{"formula": "Li6VCl8 Suzuki phase", "xc": "r²SCAN+U", "ΔHf [eV/atom]": -2.0}